First-principles data

K4U3MoO12 (space group I4/mmm)
functional: r2SCAN+U shifted to the HSE06 gap
index of refraction at 589 nm for light polarized perpendicular to the c-axis: 2.63
real part of the refractive index for E ∥ c at 589 nm: 2.36

monoclinic silver titanium telluride Ag2TiTe3 (space group C2/m)
functional: r2SCAN+rVV10 shifted to the HSE06 gap
refractive index n along [010] at λ = 589 nm: 3.16
refractive index at 589 nm at 21° to the c axis: 3.82
index of refraction at 589 nm along a principal axis tilted 20° from a: 4.44

orthorhombic praseodymium zirconium fluoride PrZr2F11 (space group Ibam)
functional: r2SCAN shifted to the HSE06 gap
refractive index for 589 nm light polarised parallel to the a-axis: 1.51
refractive index n along [010] at λ = 589 nm: 1.51
real part of the refractive index for E ∥ c at 589 nm: 1.50

orthorhombic intermetallic K2ZnSn (space group Cmcm)
functional: r2SCAN shifted to the HSE06 gap
refractive index for 589 nm light polarised parallel to the a-axis: 3.57
refractive index n along [010] at λ = 589 nm: 5.14
real part of the refractive index for E ∥ c at 589 nm: 4.76

trigonal actinium copper aluminum oxide Ac3CuAl2O9 (space group P-3m1)
functional: r2SCAN shifted to the HSE06 gap
index of refraction at 589 nm for light polarized perpendicular to the c-axis: 2.54
real part of the refractive index for E ∥ c at 589 nm: 2.44

monoclinic K3Cm(AsO4)2 (space group P21/m)
functional: r2SCAN shifted to the HSE06 gap
refractive index n along [010] at λ = 589 nm: 1.72
index of refraction at 589 nm along a principal axis tilted 7° from a: 1.72
refractive index at 589 nm nearly normal to the ab plane: 1.73

triclinic C2H18F6N8O2Si (space group P-1)
functional: r2SCAN+rVV10 shifted to the HSE06 gap
n (λ = 589 nm, E at 11° to b): 1.43
refractive index at 589 nm at 31° to the c axis: 1.55
index of refraction at 589 nm along a principal axis tilted 23° from a: 1.56

triclinic C11H18Cl3N2NbO2 (space group P-1)
functional: r2SCAN+rVV10 shifted to the HSE06 gap
index of refraction at 589 nm along a principal axis tilted 30° from a: 1.67
refractive index at 589 nm at 56° to the c axis: 1.86
refractive index at 589 nm at 47° to the c axis: 2.11

orthorhombic Cl1 H2 Li1 (space group Amm2)
functional: r2SCAN+rVV10 shifted to the HSE06 gap
refractive index for 589 nm light polarised parallel to the a-axis: 1.44
refractive index n along [010] at λ = 589 nm: 1.48
real part of the refractive index for E ∥ c at 589 nm: 1.44

monoclinic barium indium thorium telluride BaIn2ThTe4 (space group P2/m)
functional: r2SCAN shifted to the HSE06 gap with spin–orbit coupling
refractive index n for 589 nm light polarised nearly normal to the b–c plane: 3.70
refractive index n along [010] at λ = 589 nm: 3.82
refractive index at 589 nm at 3° to the c axis: 4.00

triclinic C17H14O3S (space group P-1)
functional: r2SCAN+rVV10 shifted to the HSE06 gap
index of refraction at 589 nm along a principal axis tilted 30° from a: 1.59
n (λ = 589 nm, E at 43° to b): 1.91
refractive index at 589 nm at 18° to the c axis: 2.08

ZnScInS4 (space group Imma)
functional: r2SCAN shifted to the HSE06 gap
refractive index for 589 nm light polarised parallel to the a-axis: 2.71
refractive index n along [010] at λ = 589 nm: 2.68
real part of the refractive index for E ∥ c at 589 nm: 2.67

SrLaGaS4 (space group P21/m)
functional: r2SCAN+rVV10 shifted to the HSE06 gap
refractive index n along [010] at λ = 589 nm: 2.43
refractive index at 589 nm at 43° to the c axis: 2.45
index of refraction at 589 nm along a principal axis tilted 26° from a: 2.48

triclinic C20H22N2O10 (space group P-1)
functional: r2SCAN+rVV10 shifted to the HSE06 gap
n (λ = 589 nm, E at 40° to b): 1.62
real part of the refractive index for E ∥ c at 589 nm: 1.78
index of refraction at 589 nm along a principal axis tilted 39° from a: 2.10

monoclinic F1 Nb3 O7 (space group Cm)
functional: r2SCAN shifted to the HSE06 gap
index of refraction at 589 nm along a principal axis tilted 6° from a: 2.14
refractive index n along [010] at λ = 589 nm: 2.16
refractive index at 589 nm nearly normal to the ab plane: 2.42

rhombohedral lanthanum zinc titanate (space group R-3)
functional: r2SCAN shifted to the HSE06 gap
index of refraction at 589 nm for light polarized perpendicular to the c-axis: 2.23
real part of the refractive index for E ∥ c at 589 nm: 2.16

monoclinic cesium sodium neptunium telluride Cs3NaNp2Te6 (space group C2/m)
functional: r2SCAN+rVV10 shifted to the HSE06 gap
refractive index at 589 nm at 25° to the c axis: 2.57
n (λ = 589 nm, E at 15° to b): 3.03
index of refraction at 589 nm along a principal axis tilted 12° from a: 3.13

hexagonal I1 Se1 Tl3 (space group P63/mmc)
functional: r2SCAN+rVV10 shifted to the HSE06 gap
index of refraction at 589 nm for light polarized perpendicular to the c-axis: 3.57
real part of the refractive index for E ∥ c at 589 nm: 3.25

monoclinic cesium lead mercury telluride Cs2PbHg2Te4 (space group C2/m)
functional: r2SCAN+rVV10 shifted to the HSE06 gap
refractive index at 589 nm at 4° to the c axis: 3.22
refractive index n for 589 nm light polarised nearly normal to the b–c plane: 3.60
refractive index n along [010] at λ = 589 nm: 3.79

tetragonal Bi2 Nb2 O12 Pb1 Sr1 Ti1 (space group I4mm)
functional: r2SCAN shifted to the HSE06 gap
index of refraction at 589 nm for light polarized perpendicular to the c-axis: 2.49
real part of the refractive index for E ∥ c at 589 nm: 2.44

C10H12N2O2S (space group P-1)
functional: r2SCAN+rVV10 shifted to the HSE06 gap
refractive index at 589 nm at 37° to the c axis: 1.69
index of refraction at 589 nm along a principal axis tilted 50° from a: 1.77
refractive index at 589 nm for light polarized in a second direction, also 50° from a: 1.87

tetragonal francium molybdenum fluoride Fr3MoF8 (space group I-42m)
functional: r2SCAN+U shifted to the HSE06 gap
index of refraction at 589 nm for light polarized perpendicular to the c-axis: 1.66
real part of the refractive index for E ∥ c at 589 nm: 1.68

triclinic C22H26Cl2N6Pd (space group P-1)
functional: r2SCAN+rVV10 shifted to the HSE06 gap
index of refraction at 589 nm along a principal axis tilted 33° from a: 1.64
refractive index at 589 nm at 17° to the c axis: 1.89
n (λ = 589 nm, E at 34° to b): 1.99

rhombohedral As1 Ba2 Br1 (space group R-3m)
functional: r2SCAN+rVV10 shifted to the HSE06 gap
index of refraction at 589 nm for light polarized perpendicular to the c-axis: 2.74
real part of the refractive index for E ∥ c at 589 nm: 2.72